Al1 Co4 Ti3 in #229 | vdW-DF-cx | volume of the conventional unit cell: 197.9 Å³ | number of atoms in the cell: 16
Al1 In2 P3 in #156 | DFT-PBEsol | unit cell volume (Z = 1): 142.0 Å³
Bi1 Na1 O4 Ti1 in #13 | r2SCAN+rVV10 | volume of the conventional unit cell: 367.1 Å³ | number of atoms in the cell: 28
C4 Si3 Ta1 in #160 | DFT-HSE06 | unit-cell volume (hexagonal axes, Z = 3): 270.2 Å³
LaScTeO6 in P312 | DFT-HSE06 | unit cell volume (Z = 1): 126.2 Å³
Ga1 In1 S2 in #140 | r2SCAN+rVV10 | volume of the unit cell: 365.1 Å³ | number of formula units Z: 4
Ag1 Co2 Nb1 Ni2 in #44 | DFT-r2SCAN (remark: doubtful) | unit cell volume: 151.5 Å³ | number of formula units Z: 2 | volume per atom: 12.63 Å³
ordered InP0.5As0.5 in #25 | DFT-PBEsol | conventional cell volume (4 atoms): 107.1 Å³
Li3P (lithium phosphide) in #223 | r2SCAN+rVV10 | conventional cell volume (8 atoms): 106.6 Å³ | volume per atom: 13.32 Å³
ordered Sn0.2Ge0.4Si0.4 in #44 | DFT (LDA) | cell volume (20 atoms): 457.2 Å³
B2 Li1 Ru2 in #139 | DFT-r2SCAN | unit cell volume (10 atoms): 138.3 Å³
Ca2NiAu3Ga4 in P-4m2 | DFT-PBEsol | conventional cell volume: 189.2 Å³ | number of atoms in the cell: 10 | volume per atom: 18.92 Å³
LiBaF3 in Pm-3m | DFT (LDA) | cell volume V: 59.41 Å³ | number of atoms in the cell: 5
In1 Pt8 in #139 | SevenNet-0 (machine-learned potential) | unit cell volume: 291.0 Å³ | number of atoms in the cell: 18 | volume per atom: 16.16 Å³
Fe7 O24 Ti9 in #1 | r2SCAN+U+rVV10 | unit cell volume: 421.6 Å³ | number of formula units Z: 1 | volume per atom: 10.54 Å³
MgTe (magnesium telluride) in #225 | DFT-PBE | unit cell volume (Z = 4): 213.0 Å³